formula & space group & case & theory & result \\
\hline
Si2N2O & Cmc21 & Ru migration by the interstitial mechanism, orthorhombic, charge +1, unpaired electrons: 3 & HSE06 hybrid DFT & [0 0 1] migration barrier 0.59 eV \\
YSc2Al & P4mm & In substituting for Al, 1 in 8 & r2SCAN meta-GGA & unit-cell parameter a 3.396 Å; unit-cell edge length c 8.514 Å; avg. dopant–NN distance (12 neighbors) 3.206 Å; change in cell volume per atom 0.750 % \\
spinel zinc manganite & - & temperature: 600 K & r2SCAN+U & phonon thermal conductivity 9.0 W/mK; κ$_{L}$ (isotopically pure) 9.1 W/mK; lattice thermal conductivity at a crystallite size of 100 nm 5.9 W/mK; lattice contribution to the thermal diffusivity 2.5 mm²/s; constant-volume heat capacity 3.55 MJ/(m³ K); heat-capacity-weighted mean anharmonic linewidth relative to frequency (%) 3.1 \\
Y2Pt3Cu & R-3m & - & DFT (PBEsol) & bulk modulus K 164 GPa \\
α-quartz silica & - & interstitial Pd (Pd$_{\mathrm{i}}$) diffusion, q = +1, unpaired electrons: 1 & r2SCAN meta-GGA & [0 0 1] migration barrier 0.40 eV; upper-bound estimate of the three-dimensional migration energy barrier 1.19 eV \\
CaZn2Si & R-3m & - & PET-MAD-S 1.6 (machine-learned potential) & volume 19.8 A^3/atom \\
Cm$_{2}$H$_{4}$Se & R$\bar{3}$m & - & r2SCAN meta-GGA & formation energy per atom -1.03 eV/atom \\
AgRb$_{2}$AsSe$_{4}$ & Fddd & - & HSE06 hybrid DFT & theoretical minimum vertical gap between the valence and conduction bands 1.86 eV; theoretical SOC-corrected band gap 1.68 eV \\